Computed values

Calculations on Dy2Zn(SO4)2(TeO3)2 (P-1) with r2SCAN yield a heat capacity at 50 K and constant volume of 78 J/(mol K), a heat capacity at 100 K and constant volume of 181 J/(mol K), a heat capacity at 200 K and constant volume of 300 J/(mol K), a heat capacity at 298 K and constant volume of 372 J/(mol K), a heat capacity at 600 K and constant volume of 466 J/(mol K) and a heat capacity at 1000 K and constant volume of 500 J/(mol K).

Calculations on orthorhombic Zn7Cu2Ni2 (Imm2) with r2SCAN yield an energy above hull (E_hull) of 60 meV per atom, a cohesive energy of the solid of 2.61 eV atom⁻¹, a N(E_F) of 0.30 per eV per atom, a bare Sommerfeld coefficient of 7.7 mJ/(mol K²) and a density of 8.26 g/cm³.

Calculations on Co2AlSn (Cmcm) with PBEsol+DMFT yield a linear specific heat coefficient γ of 22.676 mJ/(mol K²).

With r²SCAN+rVV10, we obtain for orthorhombic GeO (Pmn21) a heat capacity at 50 K and constant volume of 9.2 J/(mol K), a heat capacity at 100 K and constant volume of 20.2 J/(mol K), a heat capacity at 200 K and constant volume of 34.2 J/(mol K), a heat capacity at 298 K and constant volume of 41.0 J/(mol K), a heat capacity at 600 K and constant volume of 47.2 J/(mol K) and a heat capacity at 1000 K and constant volume of 49.0 J/(mol K).

Calculations on La2Mo2O7 (I41/a) with r²SCAN+U yield a heat capacity at 50 K and constant volume of 35 J/(mol K), a heat capacity at 100 K and constant volume of 94 J/(mol K), a heat capacity at 200 K and constant volume of 179 J/(mol K), a heat capacity at 298 K and constant volume of 220 J/(mol K), a heat capacity at 600 K and constant volume of 258 J/(mol K) and a heat capacity at 1000 K and constant volume of 268 J/(mol K).

Calculations on cubic InCuIrMg (F-43m) with r2SCAN yield an energy above hull (E_hull) of 90 meV per atom, a cohesive energy of the solid of 4.00 eV atom⁻¹, a N(E_F) of 0.39 per eV per atom, a bare Sommerfeld coefficient of 3.68 mJ/(mol K²), a density of 10.37 g/cm³ and a formation energy per atom including spin-orbit coupling of -0.205 eV atom⁻¹.

With r2SCAN, we obtain for Yb2Ru3RhSi4 (P-4m2) an energy above hull (E_hull) of 3 meV per atom, a cohesive energy of the solid of 5.64 eV atom⁻¹, a N(E_F) of 1.12 per eV per atom, a bare Sommerfeld coefficient of 26.4 mJ/(mol K²), a density of 8.72 g/cm³ and a formation energy per atom including spin-orbit coupling of -0.951 eV atom⁻¹.

With r2SCAN, we obtain for tetragonal In4AgF12 (I4/mmm) an energy above hull (E_hull) of 115 meV per atom, a cohesive energy of the solid of 3.88 eV atom⁻¹, a N(E_F) of 0.08 per eV per atom, a bare Sommerfeld coefficient of 3.1 mJ/(mol K²) and a density of 4.72 g/cm³.

With PBEsol, we obtain for 3R-AlAgO2 an entropy (298.15 K) of 70.92 J/(mol K).

Calculations on tetragonal RuHf3Sr4O12 (P4/mmm) with PBEsol+DMFT yield a linear specific heat coefficient γ of 38.70 mJ/(mol K²).

With r2SCAN, we obtain for tetragonal Cu2Ti3 (I4/mmm) an energy above hull (E_hull) of 56 meV per atom, a cohesive energy of the solid of 4.44 eV atom⁻¹, a N(E_F) of 1.11 per eV per atom, a bare Sommerfeld coefficient of 13.15 mJ/(mol K²) and a density of 6.10 g/cm³. In the lab, Cu0.4Ti0.6 (alloy, amorphous) shows a Sommerfeld coefficient of 4.79 mJ/(mol K²) (melt-spun ribbon, pulse calorimetry).

Calculations on tetragonal AgMgLaCa (P4mm) with r2SCAN yield an energy above hull (E_hull) of 38 meV per atom, a cohesive energy of the solid of 2.83 eV atom⁻¹, a N(E_F) of 0.72 per eV per atom, a bare Sommerfeld coefficient of 6.80 mJ/(mol K²) and a density of 4.49 g/cm³.

With r2SCAN, we obtain for tetragonal GaCoTi4 (P4/mcc) an energy above hull (E_hull) of 108 meV per atom, a cohesive energy of the solid of 4.64 eV atom⁻¹, a N(E_F) of 1.17 per eV per atom, a bare Sommerfeld coefficient of 16.56 mJ/(mol K²) and a density of 5.63 g/cm³.

With r²SCAN+rVV10, we obtain for rhombohedral Sb10Se3 (R-3m) a vibrational entropy at 50 K of 112 J/(mol K), a vibrational entropy at 100 K of 266 J/(mol K), a vibrational entropy at 200 K of 468 J/(mol K), a vibrational entropy at 298 K of 593 J/(mol K), a vibrational entropy at 600 K of 816 J/(mol K) and a vibrational entropy at 1000 K of 982 J/(mol K).

Calculations on orthorhombic V3NbSe2S6 (Pmm2) with r²SCAN+rVV10 yield an energy above hull (E_hull) of 57 meV per atom, a cohesive energy of the solid of 4.82 eV atom⁻¹, a N(E_F) of 0.12 per eV per atom, a bare Sommerfeld coefficient of 3.2 mJ/(mol K²) and a density of 4.33 g/cm³.

With Eliashberg theory (on r²SCAN's linear response, with PBEsol's spin-orbit correction), we obtain for W (Pm-3n) a γ (r2SCAN, with SOC correction if any) of 0.84 mJ/(mol K²), a T_c (anisotropic Eliashberg, r2SCAN, any SOC correction included) of 0.0 K, a r2SCAN electron-phonon coupling constant λ including any spin-orbit correction of 0.25, an isotropic Eliashberg T_c (r2SCAN, SOC-corrected where applicable) of 0.0 K, a twice the first moment of the Eliashberg function α²F(ω) of 93.9 meV² and an Allen-Dynes logarithmic average frequency ω_ln (r2SCAN, any SOC correction included) of 18.0 meV. In experiments on W (bcc, Im-3m), the Sommerfeld coefficient is 0.9 mJ/(mol K²).

Calculations on monoclinic ZnIr3Ni4 (C2/m) with r2SCAN yield an energy above hull (E_hull) of 49 meV per atom, a cohesive energy of the solid of 5.21 eV atom⁻¹, a N(E_F) of 0.88 per eV per atom, a bare Sommerfeld coefficient of 16.64 mJ/(mol K²), a density of 14.63 g/cm³ and a formation energy per atom including spin-orbit coupling of -0.039 eV atom⁻¹.

Calculations on tetragonal B2AsP (P-4m2) with PBEsol yield a direction-averaged CLTE at 300 K of 3.426 ×10⁻⁶ K⁻¹, a Grüneisen coefficient at a temperature of 300 K of 0.755, an isobaric heat capacity C_p at T = 300 K of 63.92 J/(mol K) and an entropy (298.15 K) of 51.24 J/(mol K).

With PBEsol+DMFT, we obtain for the cubic Mn2NbHf (1 1 0) surface (Fm-3m) (6.5 Å film) a linear specific heat coefficient γ of 44.72 mJ/(mol K²).

Calculations on Li4Ba2InSb3 (P-4m2) with r²SCAN+rVV10 yield an energy above hull (E_hull) of 71 meV per atom, a cohesive energy of the solid of 3.05 eV atom⁻¹, a N(E_F) of 0.32 per eV per atom, a bare Sommerfeld coefficient of 7.5 mJ/(mol K²), a density of 4.92 g/cm³ and a formation energy per atom including spin-orbit coupling of -0.856 eV atom⁻¹.

With r2SCAN, we obtain for Ba2ZnSn2 (C2/m) an energy above hull (E_hull) of 70 meV per atom, a cohesive energy of the solid of 3.06 eV atom⁻¹, a N(E_F) of 0.49 per eV per atom, a bare Sommerfeld coefficient of 5.80 mJ/(mol K²), a density of 5.51 g/cm³ and a formation energy per atom including spin-orbit coupling of -0.652 eV atom⁻¹.

Calculations on In3GaN4 (Cm) with PBEsol yield a direction-averaged CLTE at 300 K of 3.902 ×10⁻⁶ K⁻¹, a Grüneisen coefficient at a temperature of 300 K of 0.758, an isobaric heat capacity C_p at T = 300 K of 154.64 J/(mol K) and an entropy (298.15 K) of 172.80 J/(mol K).

With PBEsol+DMFT, we obtain for a (110)-cut slab of CuNiCoTi (about 8 Å thick, with Al for the outermost Cu) a linear specific heat coefficient γ of 5.696 mJ/(mol K²).

With r²SCAN+U, we obtain for trigonal UCs2Cl6 (P-3m1) a vibrational entropy at 50 K of 99.9 J/(mol K), a vibrational entropy at 100 K of 204.3 J/(mol K), a vibrational entropy at 200 K of 338.4 J/(mol K), a vibrational entropy at 298 K of 423.9 J/(mol K), a vibrational entropy at 600 K of 576.9 J/(mol K) and a vibrational entropy at 1000 K of 691.2 J/(mol K).